LiSmSe₂ (R3̄m, #166); PBEsol+SOC (remark: other calculations of this phase find no net moment); net moment per formula unit 4.98 μB
MoO₂ (molybdenum dioxide) (Fm3̄m, #225); OFR2; total magnetic moment 2.00 μB per formula unit
Zr2Fe2In (Cmmm); DFT (r2SCAN) (remark: the magnetic order is undecided); magnetic moment per formula unit 0.00 μB
CaMo2O7 (Cmme); DFT (r2SCAN); magnetic moment 0.00 μB per formula unit
KNdO2 (R-3m); DFT (r2SCAN) (remark: 4f moments left out); total magnetic moment 0.00 μB per formula unit
LiCdBS₃ (P6̄, #174); DFT (r2SCAN); net moment 0.00 μB/formula unit
MgCd₂Cu₂O₅ (Cm, #8); DFT (r2SCAN) (remark: not the ground state); magnetic moment 2.0 μB per formula unit
NiCo₂SiS₄ (I4̄2m, #121); DFT (r2SCAN) (remark: the magnetic order is undecided); total magnetic moment 6.0 μB/formula unit